{"compound": "CoPd5Cu2", "space_group": "No. 139", "method": "r²SCAN", "absolute value of the nuclear quadrupole coupling constant of copper [MHz]": 7.82, "maximum copper nuclear quadrupole resonance (NQR) frequency [MHz]": 4.05}
{"compound": "Hf2InP", "space_group": "R-3m", "method": "r²SCAN", "absolute value of the nuclear quadrupole coupling constant of indium [MHz]": 446, "maximum indium nuclear quadrupole resonance (NQR) frequency [MHz]": 74.3, "EFG tensor eigenvalue V_zz for P [×10²¹ V/m²]": 0.65, "quadrupole asymmetry parameter for phosphorus": 0.00}
{"compound": "KZnB3O6", "space_group": "No. 2", "method": "r²SCAN", "absolute value of the nuclear quadrupole coupling constant of zinc [MHz]": 20.5, "maximum zinc nuclear quadrupole resonance (NQR) frequency [MHz]": 5.97}
{"compound": "ordered Rb0.5Li0.5VO3", "space_group": "No. 15", "method": "r²SCAN", "absolute value of the nuclear quadrupole coupling constant of lithium [MHz]": 0.110, "maximum lithium nuclear quadrupole resonance (NQR) frequency [MHz]": 0.061, "EFG tensor eigenvalue V_zz for V [×10²¹ V/m²]": -3.70, "quadrupole asymmetry parameter for vanadium": 0.02, "absolute value of the nuclear quadrupole coupling constant of vanadium [MHz]": 4.65, "maximum vanadium nuclear quadrupole resonance (NQR) frequency [MHz]": 0.996}
{"compound": "Ti2Nb10InSn3", "space_group": "No. 47", "method": "r²SCAN", "absolute value of the nuclear quadrupole coupling constant of indium [MHz]": 29.2, "maximum indium nuclear quadrupole resonance (NQR) frequency [MHz]": 4.51}
{"compound": "La2Y2O", "space_group": "No. 123", "method": "r²SCAN+rVV10", "absolute value of the nuclear quadrupole coupling constant of oxygen [MHz]": 1.50, "maximum oxygen nuclear quadrupole resonance (NQR) frequency [MHz]": 0.449}
{"compound": "ThCo2SiC", "space_group": "No. 63", "method": "r²SCAN", "absolute value of the nuclear quadrupole coupling constant of cobalt [MHz]": 28.7, "maximum cobalt nuclear quadrupole resonance (NQR) frequency [MHz]": 6.13, "EFG tensor eigenvalue V_zz for Si [×10²¹ V/m²]": 1.22, "quadrupole asymmetry parameter for silicon": 0.93, "EFG tensor eigenvalue V_zz for C [×10²¹ V/m²]": -1.97, "quadrupole asymmetry parameter for carbon": 0.61}
{"compound": "Ca3MnI8", "space_group": "No. 166", "method": "r²SCAN+U+rVV10", "absolute value of the nuclear quadrupole coupling constant of manganese [MHz]": 0.588, "maximum manganese nuclear quadrupole resonance (NQR) frequency [MHz]": 0.176}
{"compound": "VS2Cl2", "space_group": "No. 12", "method": "r²SCAN+rVV10", "absolute value of the nuclear quadrupole coupling constant of chlorine [MHz]": 24.7, "maximum chlorine nuclear quadrupole resonance (NQR) frequency [MHz]": 13.7}
{"compound": "AuGeS", "space_group": "No. 29", "method": "r²SCAN", "absolute value of the nuclear quadrupole coupling constant of sulfur [MHz]": 8.29, "maximum sulfur nuclear quadrupole resonance (NQR) frequency [MHz]": 4.26}
{"compound": "BaIn2Se2S2", "space_group": "No. 66", "method": "r²SCAN+rVV10", "absolute value of the nuclear quadrupole coupling constant of sulfur [MHz]": 16.0, "maximum sulfur nuclear quadrupole resonance (NQR) frequency [MHz]": 8.37}
{"compound": "ZnBe2Cl6", "space_group": "No. 15", "method": "r²SCAN", "absolute value of the nuclear quadrupole coupling constant of beryllium [MHz]": 0.089, "maximum beryllium nuclear quadrupole resonance (NQR) frequency [MHz]": 0.051}
{"compound": "Ca2Pt6As", "space_group": "No. 12", "method": "r²SCAN", "absolute value of the nuclear quadrupole coupling constant of arsenic [MHz]": 41.8, "maximum arsenic nuclear quadrupole resonance (NQR) frequency [MHz]": 21.2}
{"compound": "Sr2ZnBiSb", "space_group": "No. 11", "method": "r²SCAN+rVV10", "absolute value of the nuclear quadrupole coupling constant of bismuth [MHz]": 285, "maximum bismuth nuclear quadrupole resonance (NQR) frequency [MHz]": 44.9, "EFG tensor eigenvalue V_zz for Sb [×10²¹ V/m²]": 21.8, "quadrupole asymmetry parameter for antimony": 0.51, "absolute value of the nuclear quadrupole coupling constant of antimony [MHz]": 286, "maximum antimony nuclear quadrupole resonance (NQR) frequency [MHz]": 82.0}
{"compound": "Rb2GaNpBr6", "space_group": "No. 14", "method": "r²SCAN+U", "absolute value of the nuclear quadrupole coupling constant of gallium [MHz]": 2.53, "maximum gallium nuclear quadrupole resonance (NQR) frequency [MHz]": 1.41}
{"compound": "LiCd2InSe4", "space_group": "No. 8", "method": "r²SCAN+rVV10", "absolute value of the nuclear quadrupole coupling constant of indium [MHz]": 138, "maximum indium nuclear quadrupole resonance (NQR) frequency [MHz]": 23.0}